{"compound": "monoclinic Ag8Cu7InAl16S32", "space_group": "Cm", "method": "r2SCANh", "conventional cell volume [Å³]": 2564, "number of formula units Z": 2, "volume per atom [Å³]": 20.03}
{"compound": "triclinic Fe2SiO4F", "space_group": "P-1", "method": "r2SCAN+U", "conventional cell volume (16 atoms) [Å³]": 188.2}
{"compound": "Co3RhFe2Ga2", "space_group": "Fmmm", "method": "MACE-MPA-0 (machine-learned potential)", "conventional cell volume (32 atoms) [Å³]": 399.5, "volume per atom [Å³]": 12.49}
{"compound": "cubic CuAlCr4Te8", "space_group": "F-43m", "method": "r2SCAN", "conventional cell volume (56 atoms) [Å³]": 1468}
{"compound": "orthorhombic Al3BS6", "space_group": "Pmn2_1", "method": "r2SCAN", "conventional cell volume (Z = 2) [Å³]": 437.6}
{"compound": "orthorhombic TiSi2O6", "space_group": "C222", "method": "PBEsol", "conventional cell volume [Å³]": 282.9, "number of formula units Z": 2, "volume per atom [Å³]": 15.72}
{"compound": "Ni3Sn", "space_group": "P63/mmc", "method": "revTPSS", "conventional cell volume [Å³]": 99.13, "number of atoms in the cell": 8}
{"compound": "hexagonal NaICl2", "space_group": "P6_3/mmc", "method": "HSE06", "conventional cell volume [Å³]": 265.0, "number of atoms in the cell": 8}
{"compound": "monoclinic ordered Cd0.75Hg0.25Te", "space_group": "Pc", "method": "r2SCAN", "conventional cell volume (16 atoms) [Å³]": 565.3, "volume per atom [Å³]": 35.33}
{"compound": "monoclinic CrSbF8", "space_group": "C2/c", "method": "r2SCAN+U+rVV10", "conventional cell volume (40 atoms) [Å³]": 664.0}
{"compound": "gamma-LiAlO2", "method": "B3LYP", "conventional cell volume (Z = 4) [Å³]": 169.0}
{"compound": "orthorhombic SiO2", "space_group": "Cmce", "method": "r2SCAN", "conventional cell volume (48 atoms) [Å³]": 824.2, "volume per atom [Å³]": 17.17}
{"compound": "tetragonal Cr4N", "space_group": "I4_1md", "method": "r2SCAN", "conventional cell volume [Å³]": 242.2, "number of atoms in the cell": 20}
{"compound": "β-BaZn2As2", "method": "PBEsol", "conventional cell volume [Å³]": 222.0, "number of formula units Z": 2}
{"compound": "monoclinic KMgCoCl5", "space_group": "C2/c", "method": "r2SCAN+U+rVV10", "conventional cell volume [Å³]": 799.4, "number of atoms in the cell": 32}
{"compound": "KPtTe", "space_group": "Pmma", "method": "r2SCAN+rVV10", "conventional cell volume (Z = 2) [Å³]": 185.2}